compound	space group	functional	slowest magnon speed [km/s]
C13H12MnN8	P-1, triclinic	DFT (r2SCAN)	0.19